First-principles data

| Formula | Symmetry | System | Theory | Remark | Electronic heat capacity coefficient [mJ/(mol K²)] | measured |
|---|---|---|---|---|---|---|
| MoIn4 | Im-3m, No. 229 | - | PBEsol+DMFT | - | 1.140 | - |
| BiTiO3 | P63/mmc, No. 194 | lattice parameters set to GdTiO3 values | PBEsol+DMFT | - | 15.260 | - |
| VPd2Cu | Cmmm, No. 65 | - | PBEsol+DMFT | - | 12.480 | - |
| Hf2Mn3Ge | P63/mmc, No. 194 | - | PBEsol+DMFT | - | 28.026 | - |
| PdCoIn4 | P4/mmm, No. 123 | - | PBEsol+DMFT | - | 11.154 | - |
| RhIn2 | I4/mcm, No. 140 | - | PBEsol+DMFT | - | 3.750 | - |
| Ta4Pt5Pd | P4/mmm | +1.5% uniaxial strain along [100] | PBEsol+DMFT | doubtful: the k-mesh, or the interpolation on it, may be too coarse | 16.60 | - |
| Au6Pd2Sn3Sb | Pmm2, No. 25 | - | PBEsol+DMFT | - | 11.82 | - |
| LiRhTe2 | P-3m1 | - | PBEsol+DMFT | - | 2.588 | - |
| Zr3V3N4 | R32, No. 155 | - | PBEsol+DMFT | - | 22.57 | - |
| PdIrTe3 | Cmc21 | - | PBEsol+DMFT | - | 7.605 | - |
| NbO | Pm-3m | +1% uniaxial strain along [111] | PBEsol+DMFT | - | 2.592 | unstrained NbO (ordered defect NaCl, Pm-3m): Sommerfeld coefficient 2.48 mJ/(mol K²) |
| TiTaCoAl5 | P4/mmm, No. 123 | - | PBEsol+DMFT | not the ground state | 23.664 | - |
| bcc niobium metal (Nb) | - | - | PBEsol+DMFT | - | 3.870 | Sommerfeld coefficient 7.8 mJ/(mol K²) (normal state, low-temperature specific heat) |
| Mo3VO8 | Pmm2, No. 25 | - | PBEsol+DMFT | - | 82.51 | - |
| CoCu5 | P4/mmm, No. 123 | under uniaxial strain of +2.25% in the [001] direction, other dimensions fixed | PBEsol+DMFT | - | 39.816 | - |
| HfVSe4 | P-3m1 | - | PBEsol+DMFT | - | 32.340 | - |
| TiFeN | P4/nmm, No. 129 | - | PBEsol+DMFT | - | 65.25 | - |
| antiperovskite Ni3ZnC | - | +0.8% (001) biaxial strain | PBEsol+DMFT | - | 12.525 | - |
| manganese tetraboride (MnB4) | Pnnm, No. 58 | +2.25% uniaxial deformation along [100] | PBEsol+DMFT | - | 8.270 | - |
| Co5Ru2 | C2/m, No. 12 | - | PBEsol+DMFT | - | 45.976 | - |
| ScCoZn | Imma, No. 74 | - | PBEsol+DMFT | - | 5.388 | - |
| Nb2AuC | P63/mmc, No. 194 | +1% (11-20) biaxial strain | PBEsol+DMFT | - | 5.568 | - |
| TaVMn | Imma | - | PBEsol+DMFT | - | 11.277 | - |